First-principles data

We ran r2SCAN on Ta2SrF11 (#72) and found that its cell volume V (56 atoms) is 859.6 Å³.
When FeY2S4 (#227) is calculated with r²SCAN+rVV10, the volume of the unit cell (56 atoms) is 1312 Å³.